Calculations on orthorhombic TaTe₃ [Cmcm, #63] with r2SCAN+D4 yield a unit cell volume (16 atoms) of 434.7 Å³.
Calculations on YNbN2 [P63/mmc] with MACE-MPA-0 (machine-learned potential) yield a unit cell volume of 97.92 Å³, a number of formula units Z of 2 and a volume per atom of 12.24 Å³.
Calculations on Hf2ZrSi2 [P4/mbm] with r2SCAN meta-GGA yield a unit cell volume of 181.9 Å³, a number of atoms in the cell of 10 and a volume per atom of 18.19 Å³.
Calculations on orthorhombic K₂AgLiTeSe [I2₁2₁2₁, #24] with DFT (PBEsol) yield a unit cell volume of 648.4 Å³, a number of atoms in the cell of 24 and a volume per atom of 27.02 Å³.
Calculations on beta-bismuth monoiodide with r2SCAN+rVV10 yield a unit cell volume of 648.0 Å³, a number of formula units Z of 8 and a volume per atom of 40.50 Å³.
Calculations on Y6GaSe5 [C2/m] with r2SCANh yield a unit cell volume (24 atoms) of 584.9 Å³.
Calculations on hexagonal Ga₂AlBi₃ [P6₃mc, #186] with PBE+D3(BJ) yield a unit cell volume of 390.8 Å³, a number of atoms in the cell of 12 and a volume per atom of 32.57 Å³.
With r2SCAN meta-GGA, we obtain for SrRh2Ga2 [Fddd] a unit cell volume of 814.0 Å³ and a number of formula units Z of 8.
Calculations on delafossite CuTaN2 [R-3m] with r2SCAN meta-GGA yield a unit cell volume (hexagonal axes) of 148.4 Å³ and a number of formula units Z of 3.
With r2SCAN meta-GGA, we obtain for monoclinic Ag₃Al₄ [C2/m, #12] a unit cell volume of 229.6 Å³ and a number of atoms in the cell of 14.
Calculations on Cr2O4(IO3) [P1] with r2SCAN+rVV10 yield a unit cell volume of 294.2 Å³ and a number of formula units Z of 2.
With DFT (PBEsol), we obtain for Zn3Ge [Immm] a unit cell volume (8 atoms) of 127.0 Å³.
With DFT (PBEsol), we obtain for trigonal ScBiAl₂O₆ [P-3m1, #164] a unit cell volume of 114.9 Å³ and a number of atoms in the cell of 10.
With DFT-LDA, we obtain for CsCl-type CsBr [Pm-3m] a unit cell volume (Z = 1) of 70.58 Å³.
With r2SCAN+rVV10, we obtain for K3Ti3Bi5Te [P-6m2] a unit cell volume of 377.8 Å³ and a number of atoms in the cell of 12.
Calculations on orthorhombic CH₃BrClF [Pnma, #62] with r2SCAN+rVV10 yield a unit cell volume (Z = 4) of 388.8 Å³ and a volume per atom of 13.89 Å³.
Calculations on orthorhombic Rb₃AsSe₄ [Pnma, #62] with r2SCAN+rVV10 yield a unit cell volume (Z = 4) of 1082 Å³ and a volume per atom of 33.81 Å³.
Calculations on Th3Se3H3IBr2 [Cm] with SevenNet-0+D3(BJ) (machine-learned potential) yield a unit cell volume (Z = 2) of 577.1 Å³.
Calculations on monoclinic Na₃LiZr₂Se₆ [C2/m, #12] with DFT (PBEsol) yield a unit cell volume of 543.1 Å³ and a number of formula units Z of 2.
Calculations on orthorhombic PtNiSi₂ [Pmc2₁, #26] with DFT (PBE) yield a unit cell volume of 110.1 Å³ and a number of formula units Z of 2.
Calculations on ScGaAl2N4 [Pm] with DFT (PBE) yield a unit cell volume of 95.04 Å³, a number of atoms in the cell of 8 and a volume per atom of 11.88 Å³.
With DFT (PBEsol), we obtain for rhombohedral RbPt₂S₃ [R-3m, #166] a unit cell volume (hexagonal axes, 36 atoms) of 863.0 Å³.
With r2SCAN meta-GGA, we obtain for cubic LiNiGaAl [F-43m, #216] a unit cell volume (16 atoms) of 197.9 Å³.
With r2SCAN+rVV10, we obtain for K2NbOBr4 [P4mm] a unit cell volume (Z = 1) of 231.2 Å³.